DFT results

| crystal | symmetry | method | result |
|---|---|---|---|
| tetragonal ScNiGaN | P4/nmm, No. 129 | DFT-r2SCAN | shear modulus G 60.3 GPa; elastic modulus 160 GPa; lateral contraction ratio ν 0.32; D_calc 6.02 g cm⁻³; hydrostatic bulk modulus 150 GPa; universal anisotropy index A^U 0.58 |
| CsRbCdSiSe4 | Pca21 | r2SCAN+rVV10 | shear modulus G 11 GPa; elastic modulus 28 GPa |
| monoclinic Li4Ni3Ti5O16 | P2/m, No. 10 | r2SCAN+U | shear modulus G 70 GPa; elastic modulus 178 GPa |
| monoclinic CaCuAu | C2/m, No. 12 | DFT-r2SCAN | shear modulus G 26.0 GPa; elastic modulus 69.5 GPa; lateral contraction ratio ν 0.34; D_calc 8.26 g cm⁻³; hydrostatic bulk modulus 69.8 GPa; universal anisotropy index A^U 0.39 |
| Mn2Ni9Ga | P4/mmm | DFT-r2SCAN | shear modulus G 95.3 GPa; elastic modulus 245 GPa; lateral contraction ratio ν 0.29; D_calc 8.80 g cm⁻³; hydrostatic bulk modulus 192 GPa; universal anisotropy index A^U 1.1 |
| La4Sn3GeO14 | R-3m | DFT-r2SCAN | shear modulus G 86 GPa; elastic modulus 223 GPa |
| hexagonal Nd5Bi3 | P63/mcm, No. 193 | r2SCAN+rVV10 | shear modulus G 32 GPa; elastic modulus 83 GPa |
| tetragonal Sc4Sn2C | I4/mmm, No. 139 | DFT-r2SCAN | shear modulus G 51.9 GPa; elastic modulus 129 GPa; lateral contraction ratio ν 0.24; D_calc 4.81 g cm⁻³; hydrostatic bulk modulus 84.4 GPa; universal anisotropy index A^U 0.93 |